r²SCAN+rVV10 run on AlB2-type MgB2 (space group P6/mmm) finished: density ρ = 2.67 g cm⁻³, energy above the lowest-energy combination of other phases = -34 meV/atom, cohesion energy = 4.99 eV atom⁻¹, density of states at the Fermi energy = 0.22 per eV per atom [observed: density = 2.63 g/cm³ (hexagonal, theoretical density from lattice), cohesive energy = 323.3 kcal/mol, or 4.673 eV per atom (derived from the formation enthalpy)]
r²SCAN+rVV10 run on C9H17NO3 (space group P-1, #2) finished: energy separation between the two highest valence bands = 0.00 eV
DFT-r2SCAN run on intermetallic Sc3Ru4Al (space group Pmmm, #47) finished: interband contribution to ε2 at 3 eV = 14, interband contribution to ε2 at 5 eV = 13
DFT-r2SCAN run on intermetallic Hf2In4Ga (space group P4/mbm, #127) finished: real dielectric function ε1(633 nm) = 1.8, imaginary part of the relative permittivity at 633 nm = 21
DFT-r2SCAN run on scandium aluminum germanide (ScAl2Ge2) (space group P-3m1, #164) finished: λ_dip (reflectance) = 500 nm, minimum reflectance of the dip = 46 %
the RPA on formation and cohesion (on r²SCAN's orbitals) run on InGaAsP (space group Cc, #9) finished: compound formation energy from RPA total energies = -0.38 eV atom⁻¹, atomisation energy per atom within the random phase approximation (RPA) = 3.22 eV atom⁻¹
r²SCAN+rVV10 run on In3SnBi (space group C2/m) finished: g(EF) = 0.45 per eV per atom
r²SCAN + spin-orbit coupling run on calcium nickel cobalt nitride (Ca2NiCoN2) (space group P42/mnm, #136) finished: mL(Ni) with spins along the c direction = 0.031 μB, mL(Co) with spins along the c direction = 0.056 μB, orbital contribution to the Ni magnetic moment with spins oriented along the a axis = 0.029 μB, orbital contribution to the Co magnetic moment with spins oriented along the a axis = 0.034 μB
r²SCAN+rVV10 shifted to the HSE06 gap run on strontium promethium protactinium sulfide (Sr2PmPaS6) (space group P21/c, #14) (remark: 4f levels left out) finished: energy at which direct absorption first reaches 1 per micrometre = 3.34 eV, calculated absorption onset energy minus bandgap = 0.15 eV, energy at which direct absorption first reaches 10 per micrometre = 3.47 eV, direct-transition absorption coefficient α(589 nm) = 0.00 per μm, ideal PCE at 0.5 μm absorber thickness (direct transitions only) = 2.1 %
DFT-r2SCAN run on rock-salt ScS (space group Fm-3m, #225) finished: stiffness coefficient c11 = 255 GPa, stiffness coefficient c12 = 33.4 GPa, stiffness coefficient c44 = 37.5 GPa
PET-OMAD-S (machine-learned potential) run on intermetallic Ta4Nb3W (space group P4/mmm, #123) finished: enthalpy of formation = 0.0 eV atom⁻¹
r²SCAN+rVV10 run on Ba2AsI (space group R-3m, #166) finished: Vzz(Ba) = 3.44 ×10²¹ V/m², asymmetry parameter of the electric field gradient at Ba = 0.00, absolute value of eQV_zz/h at the barium nucleus = 19.6 MHz, highest zero-field quadrupole resonance frequency of the Ba nuclei = 9.81 MHz, Vzz(As) = 3.04 ×10²¹ V/m², asymmetry parameter of the electric field gradient at As = 0.00
r²SCAN+rVV10 shifted to the HSE06 gap run on cesium yttrium tin iodide (CsYSnI6) (space group P312, #149) finished: energy at which direct absorption first reaches 1 per micrometre = 3.43 eV, calculated absorption onset energy minus bandgap = 0.00 eV, energy at which direct absorption first reaches 10 per micrometre = 3.50 eV, direct-transition absorption coefficient α(589 nm) = 0.00 per μm, ideal PCE at 0.5 μm absorber thickness (direct transitions only) = 1.5 %
HSE06 + spin-orbit coupling run on copper indium aluminum selenide (Cu4In3AlSe8) (space group P1, #1) finished: Seebeck coefficient at zero doping and T = 600 K = -622 uV/K, Seebeck coefficient at zero doping and T = 900 K = -414 uV/K
DFT-r2SCAN run on intermetallic MgPtCu4 (space group F-43m, #216) finished: interband contribution to ε2 at 3 eV = 12, interband contribution to ε2 at 5 eV = 3.4
DFT-r2SCAN run on intermetallic Co5In (space group P-62m, #189) (remark: doubtful: the result may have an error that comes from the set-up or the analysis) finished: softest optical mode frequency at q = 0 (negative if unstable) = -173.7 cm⁻¹
DFT-PBEsol run on sodium gallium silicide (NaGaSi) (space group P4/nmm, #129) finished: mean atomic volume = 21 Å3/atom
DFT-r2SCAN run on YMn12C6 (space group R-3m) finished: g(EF) = 0.39 per eV per atom
r²SCAN+rVV10 run on Ti2PS2 (space group R-3m, #166) finished: energy cost of exfoliation per unit area (ΔE_exf) = 23.9 meV Å⁻², E_exfoliation = 49 meV/atom, single-layer electronic density of states at the Fermi energy = 0.47 per eV per atom, work function W of the 2D sheet = 5.72 eV, layer thickness between outermost atomic planes = 5.73 angstrom
DFT-r2SCAN run on intermetallic Ti3Co2Au (space group P4/mmm, #123) finished: bare intraband plasma frequency ħω_p = 4.15 eV, minimum Drude plasma frequency over polarization directions = 3.37 eV, energy of the lowest-lying plasmon = 14.05 eV, solar absorptance of an opaque sample = 44 %, visible light transmittance of a 10 nm film = 29 %, width of the hyperbolic frequency range = 0.00 eV
r²SCAN+rVV10 run on AuAsTe (space group Cm) finished: mean net atomic charge of Au from Bader analysis = -0.22 e, mean net atomic charge of As from Bader analysis = 0.08 e, mean net atomic charge of Te from Bader analysis = 0.14 e
r²SCAN+rVV10 run on orthorhombic Ru4Si3(001)/cubic CaF2(110) interface (remark: this method failed a lab check: work of separation) finished: work of separation = 1.06 J/m^2
r²SCAN+U+rVV10 run on barium manganese tin bromide (BaMnSn2Br8) (space group P-1, #2) finished: Vzz(Ba) = -9.34 ×10²¹ V/m², asymmetry parameter of the electric field gradient at Ba = 0.10, absolute value of eQV_zz/h at the barium nucleus = 53.3 MHz, highest zero-field quadrupole resonance frequency of the Ba nuclei = 26.7 MHz, Vzz(Mn) = -1.84 ×10²¹ V/m², asymmetry parameter of the electric field gradient at Mn = 0.91
DFT-r2SCAN run on intermetallic ScMg2Ag (space group Cmcm, #63) finished: interband contribution to ε2 at 0.5 eV = 86, interband contribution to ε2 at 0.75 eV = 66, interband contribution to ε2 at 1 eV = 33, interband contribution to ε2 at 1.25 eV = 32, interband contribution to ε2 at 1.5 eV = 27, interband contribution to ε2 at 2 eV = 13